| formula | space group | functional | result |
|---|---|---|---|
| Pt5IrTaTi | P4/mmm | DFT-r2SCAN | unit cell volume (8 atoms) 121.7 Å³ |
| AlGaPSb | I212121 | DFT-HSE06 | cell volume V 392.1 Å³; number of atoms in the cell 16 |
| Pd6SeS | Amm2 | DFT-HSE06 | volume of the unit cell 257.8 Å³; number of formula units Z 2 |
| GaAgOSe | Pm | DFT-PBEsol | volume of the conventional unit cell 146.3 Å³; number of formula units Z 2 |